## LaMnFeGe2 (I-4m2)
DFT-PBE results
volume of the conventional unit cell (Z = 2): 180.2 Å³
volume per atom: 18.02 Å³

## Cu (copper) (Fm3̄m)
DFT-PBE results
cell volume: 47.46 Å³
number of atoms in the cell: 4